formula & space group & theory & result \\
\hline
HfNbSi$_{4}$Ti$_{2}$ & Pmmm & vdW-DF2 & cell volume (Z = 1) 135.5 Å³; volume per atom 16.94 Å³ \\
β-K$_{2}$O$_{4}$S & - & BEEF-vdW & cell volume (28 atoms) 467.0 Å³; volume per atom 16.68 Å³ \\
NiAu4Ag & P4/mmm & r2SCAN meta-GGA & cell volume (6 atoms) 97.67 Å³ \\
GePt$_{4}$Si$_{3}$ & P2$_{1}$/m & DFT (PBEsol) & cell volume 243.6 Å³; number of formula units Z 2 \\
MgZr4N5 & I4/m & r2SCAN meta-GGA & cell volume (Z = 2) 235.0 Å³ \\
N$_{3}$TaV$_{2}$ & R32 & PET-MAD-S 1.6 (machine-learned potential) & cell volume (hexagonal axes) 168.9 Å³; number of atoms in the cell 18 \\
Al$_{5}$As$_{2}$InP$_{4}$ & P3m1 & r2SCAN meta-GGA & cell volume (Z = 1) 265.4 Å³; volume per atom 22.12 Å³ \\
MoPtTiV & F$\bar{4}$3m & r2SCAN meta-GGA & cell volume 235.8 Å³; number of atoms in the cell 16; volume per atom 14.73 Å³ \\
Li$_{3}$NaO$_{2}$ & P$\bar{4}$m2 & r2SCAN meta-GGA & cell volume 57.21 Å³; number of formula units Z 1 \\
CoPd$_{2}$Si$_{4}$Ti$_{2}$ & P$\bar{3}$m1 & r²SCAN+rVV10 & cell volume (Z = 1) 137.8 Å³; volume per atom 15.31 Å³ \\
Ag$_{3}$Ga$_{2}$Zn$_{3}$ & Pmm2 & r2SCAN meta-GGA & cell volume (8 atoms) 127.8 Å³ \\
BInN$_{2}$ & Pmn2$_{1}$ & MACE-MPA-0+D3(BJ) (machine-learned potential) & cell volume (8 atoms) 76.15 Å³ \\
AsBiGaIn & P3m1 & rMS-RPBEl & cell volume 123.4 Å³; number of atoms in the cell 4 \\
LaLuO$_{3}$ & P3m1 & PBE+D3(BJ) & cell volume (5 atoms) 71.41 Å³; volume per atom 14.28 Å³ \\
Cu$_{2}$Pb$_{4}$VZr & P4mm & BLYP & cell volume 189.9 Å³; number of formula units Z 1 \\
BaBi$_{4}$Cd$_{4}$S$_{2}$Sr$_{3}$ & Amm2 & r2SCAN meta-GGA & cell volume 901.9 Å³; number of formula units Z 2 \\